DFT results

Cd₃Nb gate on ZrO₂ / DFT-r2SCAN (remark: a learned potential made the glass; this method failed a lab check: effective work function on HfO₂) / effective gate work function φm,eff: 3.808 eV